First-principles data

TaMoSe2S2 (P-6m2) by r²SCAN+rVV10 (remark: metallic, and in good metals electrons carry most of the heat) → ratio of bulk to shear moduli (K/G) 1.66, longitudinal wave velocity 3.73 km s⁻¹, shear sound velocity 2.16 km s⁻¹, average elastic wave velocity v_m 2.40 km s⁻¹, Debye temperature 262 K, minimum lattice thermal conductivity κ_min 0.61 W m⁻¹ K⁻¹
PdTbGe2 (Immm, #71) by DFT (r2SCAN) → L* value 77, redness (a*) 2, yellowness (b*) 2, CIE 1976 a,b chroma 3
SnCrZnSe4 (Imma, #74) by DFT (r2SCAN) → worst-axis ρ_0λ 34.2 ×10⁻¹⁶ Ω m², spin polarization of the current 6 %
AgCaSI (R-3m, #166) by rVV10 → formation energy per atom -1.3 eV/atom
LaBa2NaF8 (I-4m2, #119) by r²SCAN shifted to the HSE06 gap → threshold energy for direct absorption of 1 per micrometer 8.96 eV, calculated E_onset − E_g 0.18 eV, threshold energy for direct absorption of 10 per micrometer 9.08 eV, linear absorption coefficient (direct transitions, 589 nm) 0.00 per μm, ideal solar cell efficiency for a 0.5 μm thick absorber with direct absorption only 0.0 %
BaIn2Se4 (Cccm) by r²SCAN + SOC → VB spin splitting 0.00 meV, valence-band spin-splitting coefficient α 0.00 eV Å, spin-orbit-induced spin splitting in the conduction band 0.00 meV, spin-splitting parameter α of the conduction band 0.00 eV Å
Al5Zn2Ba (Immm, #71) by DFT (r2SCAN) (remark: metallic, and in good metals electrons carry most of the heat) → ratio of bulk to shear moduli (K/G) 1.45, longitudinal wave velocity 5.37 km s⁻¹, shear sound velocity 3.22 km s⁻¹, average elastic wave velocity v_m 3.56 km s⁻¹, Debye temperature 391 K, minimum lattice thermal conductivity κ_min 0.89 W m⁻¹ K⁻¹
PbRaTeO6 (P312, #149) by DFT (r2SCAN) → nearest-neighbour bond length d(Te–O) 1.94 Å, nearest-neighbour bond length d(Pb–O) 2.18 Å, nearest-neighbour bond length d(Ra–O) 2.79 Å
W2TiSe2S4 (P3m1, #156) by r²SCAN+rVV10 → interband ε_2 at 3 eV 11, interband ε_2 at 5 eV 10
C22H16F6O2S2 (P-1, #2) by r²SCAN+rVV10 shifted to the HSE06 gap → 589 nm refractive index for polarization 34° off the c-axis 1.59, refractive index at 589 nm in a direction 45° from the a axis 1.85, refractive index n at 28° from [010] (λ = 589 nm) 2.21
AlNi3La3 (Cmcm, #63) by DFT (r2SCAN) → ⟨V_Bader⟩(La) 24.1 Å^3, ⟨V_Bader⟩(Ni) 20.9 Å^3, ⟨V_Bader⟩(Al) 15.4 Å^3
AuPt12Mn3 (P4/mmm, #123) by DFT (r2SCAN) → Mn 3d partial density of states at the Fermi level per eV per Mn atom 0.21, Pt 5d partial density of states at the Fermi level per eV per Pt atom 0.82, Au 5d partial density of states at the Fermi level per eV per Au atom 0.25